Calculations on PrPtSb [P6<sub>3</sub>mc] with r²SCAN yield a bulk modulus B<sub>0</sub> of 96 GPa.

Calculations on nitrogen at the oxygen position in a-Nb<sub>2</sub>O<sub>5</sub> (mean over sites) with r²SCAN (remark: the same calculation in HSE06 failed its lab check; a learned potential made the glass) yield a (1+/0) defect level above the top of the valence band of 2.05 eV, a (0/1−) defect level above the top of the valence band of 1.01 eV and a (1+/1−) defect level above the top of the valence band of 1.53 eV.

Calculations on K2TlGaSe6 [Cm] with GGA-PBEsol yield a lowest zone-centre optic mode frequency (negative when imaginary) of 25.96 1/cm.

Calculations on Ta<sub>2</sub>AuAl [P4/mmm] with GGA-PBEsol yield a second-order elastic constant C<sub>13</sub> of 148.6 GPa, a second-order elastic constant C<sub>33</sub> of 263.7 GPa, a second-order elastic constant C<sub>44</sub> of 121.6 GPa, a ν (Hill average) of 0.320, an aggregate compressional wave velocity V<sub>P</sub> of 4.484 km/s and an isotropic aggregate V<sub>S</sub> of 2.308 km/s.

With r²SCAN, we obtain for Ca<sub>3</sub>Ni<sub>2</sub>O<sub>7</sub> [Cmc2<sub>1</sub>] an elastic shear modulus of 74 GPa and an elastic modulus (E) of 192 GPa.

Calculations on TiAs2 [Pnnm] with r²SCAN yield a volume per atom of 17.2 Å3/atom.

Calculations on Y<sub>4</sub>AlAs<sub>5</sub> [I4/m] with PET-OMAD-S (machine-learned potential) yield a lowest zone-centre optic mode frequency (negative when imaginary) of -90.04 1/cm.

Calculations on NaNdGa<sub>4</sub>Se<sub>8</sub> [Fddd] with r2SCAN+rVV10 yield a density of states effective mass for electrons of 0.68 m₀, a conduction-band effective DOS at 300 K of 1.4e+19 per cm³, an energy separation to the next conduction band of 0.45 eV, an effective mass (holes) of 1.0 m₀, a density-of-states mass m<sub>d</sub>* for holes of 2.1 m₀ and an effective DOS N<sub>v</sub> (T = 300 K) of 7.6e+19 per cm³.

With r2SCAN+U+rVV10, we obtain for Tl2AgCrI6 [R3] a normalized first moment of the occupied Cr 3d projected density of states about the VBM of -2.41 eV, a 5p-projected electron count per I site in the occupied bands of 5.3 and a normalized first moment of the occupied I 5p projected density of states about the VBM of -1.84 eV.

With r²SCAN, we obtain for the (11-3) surface of NaAg<sub>2</sub>GaF<sub>6</sub> [P2<sub>1</sub>/c] a surface energy of 0.54 J/m².

With r²SCAN, we obtain for Sr<sub>2</sub>GaTiS<sub>5</sub> [Cmc2<sub>1</sub>] a normalized first moment of the occupied S 3p projected density of states about the VBM of -3.46 eV.

With r²SCAN, we obtain for ZrRuPtIn [F-43m] a magnetization M of 0.00 Bohr magnetons per atom.

With r2SCAN shifted to the HSE06 gap, we obtain for AuGaS<sub>2</sub> [Pc] a principal refractive index at 589 nm (axis close to the bc-plane normal) of 2.80, a refractive index n<sub>b</sub> at 589 nm of 2.85 and a refractive index (589 nm, 3° from c) of 2.96.

With GW (G0W0@r2SCAN), we obtain for MgHgTe<sub>2</sub> [Pmn2<sub>1</sub>] a theoretical lowest direct bandgap of 1.58 eV, a QP renormalization factor Z<sub>VBM</sub> of 0.76, a Z factor at the conduction band edge of 0.79, a theoretical E<sub>gap</sub> with SO coupling of 1.39 eV and a theoretical spin-orbit-corrected direct band-gap energy of 1.39 eV.

Calculations on Ag<sub>2</sub>InGaSeTe<sub>3</sub> [P1] with HSEsol yield a theoretical energy band gap of 1.08 eV.

With r²SCAN, we obtain for Ti<sub>2</sub>O<sub>3</sub>(SO<sub>4</sub>) [Cccm] a heat of formation of -2.51 eV atom⁻¹.

With r2SCAN+rVV10, we obtain for YbPd(110) grown on CaO<sub>2</sub>(001) a minimum atom–atom distance between film and substrate of 2.06 angstrom and an interface dipole (ID) of 0.25 eV.

Calculations on α-zirconium nitride iodide [Pmmn] with r2SCAN+rVV10 shifted to the HSE06 gap yield a refractive index n<sub>a</sub> at 589 nm of 2.82, a refractive index n<sub>b</sub> at 589 nm of 2.57 and a n (E ∥ c, λ = 589 nm) of 2.44.

Calculations on Ca<sub>4</sub>GeN<sub>4</sub> [P-1] with r²SCAN yield a high-frequency dielectric constant of 5.51, a lattice contribution to the permittivity ε<sub>latt</sub> of 10.6, a refr. index of 2.35, a birefringence magnitude of 0.073, a reflectance R (hν < E<sub>g</sub>) of 0.162 and an optical polarizability of 19.6 Å³ per formula unit.

With r²SCAN, we obtain for HfSiCSn [R3m] (remark: without LO-TO splitting) an ω<sub>max</sub>(Γ) of 867 1/cm.

Calculations on the (112) surface of tetragonal Rh<sub>2</sub>MnSb with RPBE yield a DFT (RPBE) adsorption energy for O* of 0.67 eV, a ΔE_CO* (RPBE) of -1.53 eV and a ΔE_O* − ΔE_CO* from RPBE of 2.21 eV.

Calculations on Rb<sub>3</sub>K<sub>2</sub>AgI<sub>6</sub> [C2/m] with r2SCAN+rVV10 yield an electric field gradient (EFG) V<sub>zz</sub> at potassium nuclei of 0.64 ×10²¹ V/m², an asymmetry parameter η of the K EFG tensor of 0.08, an absolute value of the nuclear quadrupole coupling constant of potassium of 0.933 MHz, a highest-frequency K NQR line of 0.467 MHz, an electric field gradient (EFG) V<sub>zz</sub> at silver nuclei of 0.61 ×10²¹ V/m² and an asymmetry parameter η of the Ag EFG tensor of 0.40.

Calculations on La<sub>2</sub>Au<sub>5</sub>Zn<sub>3</sub> [Ibam] with r²SCAN yield a heat of formation of -0.63 eV atom⁻¹.

With r2SCAN+rVV10, we obtain for Sn<sub>2</sub>GeF<sub>8</sub> [C2/m] a hull distance of 24 meV atom⁻¹, a cohesive energy of the solid of 4.20 eV atom⁻¹, a crystal density of 4.47 g/cm^3 and a ΔE<sub>f</sub> with SOC of -2.553 eV atom⁻¹.